Calculated properties

With r2SCAN, we obtain for HoPdAs (Pnma) (remark: 4f moments left out) a total spin moment of 0.00 μB per formula unit.

Calculations on Lu₂ZnS₄ (Fd-3m) with r2SCAN+rVV10 yield a total spin moment of 0.00 μB per formula unit.

With r2SCAN+D4, we obtain for AlSO₂Cl₃ (P-1) a net moment of 0.00 μB per formula unit.

With r2SCAN, we obtain for LiCoAs (P4/nmm) a magnetic moment per formula unit of 0.00 μB.